{"formula": "HgAl2S4", "sg": "I-4", "xc": "derived from HSE06, and from the study of self-trapping (r2SCAN, with the carrier's self-interaction removed), with any spin-orbit correction", "theoretical band gap (including any spin-orbit correction) minus the self-trapped hole level depth [eV]": 1.82}
{"formula": "Cd2Sc", "sg": "P6/mmm, No. 191", "case": "constrained to the ScZn2 lattice", "xc": "PET-MAD-S 1.6 (machine-learned potential)", "remark": "without LO-TO splitting", "ω_max(Γ) [cm⁻¹]": 291}
{"formula": "RuDySr2O6", "sg": "P21/c, No. 14", "xc": "r2SCAN", "m_e* along b [mₑ]": 0.61, "electron mass parallel to the a-axis [mₑ]": 0.73}
{"formula": "Sr2NiI", "sg": "P21/m", "xc": "vdW-DF2", "electronic DOS in a window of about ±0.2 eV centered on the Fermi energy [states/eV per atom]": 0.553}
{"formula": "InGa2Al2As5", "sg": "I-4m2", "case": "+1.5% uniaxial strain along [110]", "xc": "r2SCAN", "lowest zone-center optical phonon frequency (negative if imaginary) [cm⁻¹]": 53.76}
{"formula": "Pd2Sb", "sg": "Cmc21", "case": "(010) surface, ending in Sb over Pd and Pd", "xc": "r2SCAN", "E_surf [J/m2]": 1.06}
{"formula": "C3H8O6P2Zn", "sg": "P21/c, No. 14", "xc": "r2SCAN+rVV10", "electron effective mass m* [mₑ]": 0.82}
{"formula": "Zn4PdLa", "sg": "Pmma, No. 51", "xc": "r2SCAN", "ρλ product along the least favorable axis [×10⁻¹⁶ Ω m²]": 18.3}